At the r2SCAN level, LaCo4Ge2 in P42/mnm shows a plasma frequency of 3.08 eV, a rms Fermi velocity of 2.96 ×10⁵ m/s, a resistivity times mean free path of 19.0 ×10⁻¹⁶ Ω m², a lowest plasma frequency of 2.73 eV, a highest plasma frequency of 3.69 eV and a resistivity times mean free path along best axis of 12.3 ×10⁻¹⁶ Ω m².
According to r2SCAN, Ta2VPt3 in Pmma has a plasma frequency of 3.69 eV, a rms Fermi velocity of 4.07 ×10⁵ m/s, a resistivity times mean free path of 16.3 ×10⁻¹⁶ Ω m², a lowest plasma frequency of 2.77 eV, a highest plasma frequency of 4.31 eV and a resistivity times mean free path along best axis of 12.9 ×10⁻¹⁶ Ω m².
At the r2SCAN level, MnIr2Te6 in C2/m shows a plasma frequency of 2.90 eV, a rms Fermi velocity of 4.61 ×10⁵ m/s, a resistivity times mean free path of 29.0 ×10⁻¹⁶ Ω m², a lowest plasma frequency of 2.50 eV, a highest plasma frequency of 3.39 eV and a resistivity times mean free path along best axis of 21.8 ×10⁻¹⁶ Ω m².
At the r2SCAN level, CuAg3 in C2/m shows a plasma frequency of 8.32 eV, a rms Fermi velocity of 12.5 ×10⁵ m/s, a resistivity times mean free path of 9.18 ×10⁻¹⁶ Ω m², a lowest plasma frequency of 8.11 eV, a highest plasma frequency of 8.52 eV and a resistivity times mean free path along best axis of 8.80 ×10⁻¹⁶ Ω m².
At the r2SCAN level, PaTcH5 in Immm shows a plasma frequency of 1.92 eV, a rms Fermi velocity of 2.50 ×10⁵ m/s, a resistivity times mean free path of 36.9 ×10⁻¹⁶ Ω m², a lowest plasma frequency of 0.86 eV, a highest plasma frequency of 2.71 eV and a resistivity times mean free path along best axis of 20.4 ×10⁻¹⁶ Ω m².
At the r2SCAN level, Pd2CuZn in P4/mmm shows a plasma frequency of 5.42 eV, a rms Fermi velocity of 9.53 ×10⁵ m/s, a resistivity times mean free path of 16.3 ×10⁻¹⁶ Ω m², a lowest plasma frequency of 5.36 eV, a highest plasma frequency of 5.53 eV and a resistivity times mean free path along best axis of 15.5 ×10⁻¹⁶ Ω m².
According to r2SCAN, Pd3PtCu4 in P4/mmm has a plasma frequency of 6.26 eV, a rms Fermi velocity of 6.25 ×10⁵ m/s, a resistivity times mean free path of 8.85 ×10⁻¹⁶ Ω m², a lowest plasma frequency of 5.58 eV, a highest plasma frequency of 6.57 eV and a resistivity times mean free path along best axis of 7.61 ×10⁻¹⁶ Ω m².
According to r²SCAN+rVV10, Na2CeSnI8 in P2/m has a plasma frequency of 1.17 eV, a rms Fermi velocity of 1.47 ×10⁵ m/s, a resistivity times mean free path of 81.3 ×10⁻¹⁶ Ω m², a lowest plasma frequency of 0.23 eV, a highest plasma frequency of 1.83 eV and a resistivity times mean free path along best axis of 34.0 ×10⁻¹⁶ Ω m².
According to r2SCAN, Sr5Al2Sn5 in C2/m has a plasma frequency of 2.33 eV, a rms Fermi velocity of 4.14 ×10⁵ m/s, a resistivity times mean free path of 40.9 ×10⁻¹⁶ Ω m², a lowest plasma frequency of 1.05 eV, a highest plasma frequency of 3.38 eV and a resistivity times mean free path along best axis of 19.9 ×10⁻¹⁶ Ω m².
According to r2SCAN, SrPt2Al2 in I4/mmm has a plasma frequency of 5.76 eV, a rms Fermi velocity of 7.81 ×10⁵ m/s, a resistivity times mean free path of 12.0 ×10⁻¹⁶ Ω m², a lowest plasma frequency of 4.11 eV, a highest plasma frequency of 6.43 eV and a resistivity times mean free path along best axis of 9.42 ×10⁻¹⁶ Ω m².
At the r2SCAN level, Ta2Nb5Ru in Pbam shows a plasma frequency of 6.36 eV, a rms Fermi velocity of 5.48 ×10⁵ m/s, a resistivity times mean free path of 7.22 ×10⁻¹⁶ Ω m², a lowest plasma frequency of 5.12 eV, a highest plasma frequency of 6.92 eV and a resistivity times mean free path along best axis of 5.94 ×10⁻¹⁶ Ω m².
At the r2SCAN level, Ba3Rh2Ga9 in Immm shows a plasma frequency of 2.83 eV, a rms Fermi velocity of 4.43 ×10⁵ m/s, a resistivity times mean free path of 29.0 ×10⁻¹⁶ Ω m², a lowest plasma frequency of 1.92 eV, a highest plasma frequency of 3.65 eV and a resistivity times mean free path along best axis of 19.0 ×10⁻¹⁶ Ω m².
According to r2SCAN, Mn22SiC6 in Fm-3m has a plasma frequency of 1.07 eV, a rms Fermi velocity of 0.77 ×10⁵ m/s and a resistivity times mean free path of 35.7 ×10⁻¹⁶ Ω m².
According to r2SCAN, Co4NiAl5 in P4/mmm has a plasma frequency of 3.90 eV, a rms Fermi velocity of 4.73 ×10⁵ m/s, a resistivity times mean free path of 16.7 ×10⁻¹⁶ Ω m², a lowest plasma frequency of 3.81 eV, a highest plasma frequency of 3.94 eV and a resistivity times mean free path along best axis of 16.3 ×10⁻¹⁶ Ω m².
According to r2SCAN, ZrCo2SiC in Cmcm has a plasma frequency of 1.65 eV, a rms Fermi velocity of 2.09 ×10⁵ m/s, a resistivity times mean free path of 40.8 ×10⁻¹⁶ Ω m², a lowest plasma frequency of 1.23 eV, a highest plasma frequency of 1.88 eV and a resistivity times mean free path along best axis of 30.9 ×10⁻¹⁶ Ω m².
At the r2SCAN level, ScHfPdAu in F-43m shows a plasma frequency of 5.54 eV, a rms Fermi velocity of 5.40 ×10⁵ m/s and a resistivity times mean free path of 9.01 ×10⁻¹⁶ Ω m².
According to r2SCAN, YMg14Zr in P-6m2 has a plasma frequency of 3.58 eV, a rms Fermi velocity of 4.44 ×10⁵ m/s, a resistivity times mean free path of 18.9 ×10⁻¹⁶ Ω m², a lowest plasma frequency of 3.11 eV, a highest plasma frequency of 3.79 eV and a resistivity times mean free path along best axis of 17.4 ×10⁻¹⁶ Ω m².
According to r2SCAN, Hf3Fe8Al in R3m has a plasma frequency of 2.75 eV, a rms Fermi velocity of 3.29 ×10⁵ m/s, a resistivity times mean free path of 23.8 ×10⁻¹⁶ Ω m², a lowest plasma frequency of 2.73 eV, a highest plasma frequency of 2.77 eV and a resistivity times mean free path along best axis of 22.9 ×10⁻¹⁶ Ω m².
According to r²SCAN+rVV10, Ba5SnI4 in I4/m has a plasma frequency of 2.80 eV, a rms Fermi velocity of 5.47 ×10⁵ m/s, a resistivity times mean free path of 35.2 ×10⁻¹⁶ Ω m², a lowest plasma frequency of 2.62 eV, a highest plasma frequency of 3.14 eV and a resistivity times mean free path along best axis of 28.7 ×10⁻¹⁶ Ω m².
According to r2SCAN, Rh2AgSn2 in P4/mbm has a plasma frequency of 4.20 eV, a rms Fermi velocity of 6.15 ×10⁵ m/s, a resistivity times mean free path of 20.3 ×10⁻¹⁶ Ω m², a lowest plasma frequency of 4.17 eV, a highest plasma frequency of 4.22 eV and a resistivity times mean free path along best axis of 19.1 ×10⁻¹⁶ Ω m².
According to r2SCAN, Nb5Si2As in I4/mcm has a plasma frequency of 4.51 eV, a rms Fermi velocity of 5.07 ×10⁵ m/s, a resistivity times mean free path of 12.7 ×10⁻¹⁶ Ω m², a lowest plasma frequency of 4.35 eV, a highest plasma frequency of 4.82 eV and a resistivity times mean free path along best axis of 11.6 ×10⁻¹⁶ Ω m².
At the r2SCAN level, TiCu4Sn in F-43m shows a plasma frequency of 2.19 eV, a rms Fermi velocity of 2.53 ×10⁵ m/s, a resistivity times mean free path of 36.9 ×10⁻¹⁶ Ω m² and a spin polarisation of current of -15 %.
At the r2SCAN level, Sm3Os in Pnma shows a plasma frequency of 1.98 eV, a rms Fermi velocity of 2.49 ×10⁵ m/s, a resistivity times mean free path of 33.9 ×10⁻¹⁶ Ω m², a lowest plasma frequency of 1.85 eV, a highest plasma frequency of 2.13 eV and a resistivity times mean free path along best axis of 31.6 ×10⁻¹⁶ Ω m².
According to r2SCAN, Mg3In2Sn in P4/mmm has a plasma frequency of 8.84 eV, a rms Fermi velocity of 13.8 ×10⁵ m/s, a resistivity times mean free path of 9.02 ×10⁻¹⁶ Ω m², a lowest plasma frequency of 7.33 eV, a highest plasma frequency of 9.51 eV and a resistivity times mean free path along best axis of 8.07 ×10⁻¹⁶ Ω m².